| compound | space group | theory | result |
|---|---|---|---|
| Bi2WO6 | Aea2 | DFT-PBEsol | cell volume V 495.0 Å³; number of formula units Z 4; volume per atom 13.75 Å³ |
| CrNb₅ | Cmmm | DFT-PBEsol | unit cell volume 198.0 Å³; number of atoms in the cell 12; volume per atom 16.50 Å³ |
| rock-salt germanium carbide | - | DFT-PBE | cell volume V (8 atoms) 84.04 Å³ |
| gadolinium titanate | Fd3̄m | DFT-r2SCAN | volume of the conventional unit cell 1053 Å³; number of formula units Z 8; volume per atom 11.97 Å³ |
| InMg₂SrGe | I4mm | DFT-PBEsol | unit cell volume (10 atoms) 249.6 Å³; volume per atom 24.96 Å³ |
| SnFeSr₂O₆ | P4/mmm | r2SCAN+U | unit cell volume 124.6 Å³; number of formula units Z 1; volume per atom 12.46 Å³ |
| ordered Hf₂Fe₂IrRhAl₀.₅In₁.₅ | Fmm2 | PET-OMat-S (machine-learned potential) | unit cell volume 1010 Å³; number of atoms in the cell 64; volume per atom 15.78 Å³ |
| Cu₆Ca₂As₅ | I4/mmm | DFT-r2SCAN | unit-cell volume 444.3 Å³; number of atoms in the cell 26 |
| InGa₂Sc₂N₅ | Immm | r2SCAN+D3(BJ) | volume of the conventional unit cell 216.3 Å³; number of formula units Z 2 |
| Mo2Se3Te | P-6m2 | r2SCAN+D3(BJ) | unit cell volume 258.7 Å³; number of formula units Z 2; volume per atom 21.56 Å³ |
| Mg4As2Te | R-3m | r2SCAN+rVV10 | unit cell volume (hexagonal axes, 21 atoms) 471.4 Å³ |
| AlAu | P6₃/mcm | MACE-MPA-0 (machine-learned potential) | unit cell volume 230.2 Å³; number of atoms in the cell 12 |